DFT results

compound	symmetry	method	result
hexagonal CuSnZr	P-6m2	HSE06 hybrid DFT	unit cell volume (6 atoms) 112.8 Å³
tetragonal In2Mg6N	P4/mmm	DFT (PBEsol)	unit cell volume (9 atoms) 171.0 Å³
hexagonal Hf3Si5	P-62m	DFT (PBEsol)	cell volume V (Z = 1) 127.9 Å³; volume per atom 15.98 Å³
monoclinic BiGa2In2P3	Cm	MACE-MPA-0 (machine-learned potential)	unit cell volume 423.2 Å³; number of atoms in the cell 16
beta-CSi	-	HSE06 hybrid DFT	unit cell volume (Z = 4) 82.26 Å³
monoclinic AlGaIn6N8	Cm	GFN1-xTB (tight binding)	unit cell volume 513.6 Å³; number of atoms in the cell 32
trigonal GaInNi4Zr2	P-3m1	MACE-MPA-0 (machine-learned potential)	unit cell volume 124.1 Å³; number of formula units Z 1; volume per atom 15.51 Å³
monoclinic Hf2O6Sn	C2	DFT (PBEsol)	volume of the unit cell 417.7 Å³; number of formula units Z 2; volume per atom 23.21 Å³
monoclinic F7PuTc	P21	r2SCAN meta-GGA	volume of the conventional unit cell 281.5 Å³; number of formula units Z 2
chalcopyrite MgSiAs2	I-42d	DFT (PBEsol)	conventional cell volume (16 atoms) 374.1 Å³
rutile GeO2	P42/mnm	DFT (PBEsol)	unit cell volume 56.91 Å³; number of formula units Z 2
tetragonal BaO6Pb2Sr	P4/mmm	MACE-MPA-0 (machine-learned potential)	unit cell volume 160.9 Å³; number of formula units Z 1; volume per atom 16.09 Å³
monoclinic MoN4Sc3	P2/c	r2SCAN meta-GGA	unit cell volume 174.4 Å³; number of formula units Z 2
GaAl5N5P	P3m1	r2SCAN meta-GGA	unit cell volume (Z = 1) 141.3 Å³; volume per atom 11.77 Å³
tetragonal GaRh2Zn	P4/mmm	r2SCAN+D3(BJ)	unit cell volume 52.62 Å³; number of atoms in the cell 4; volume per atom 13.15 Å³
trigonal Be3Cd3SSe5	P3m1	WC	unit cell volume 258.6 Å³; number of formula units Z 1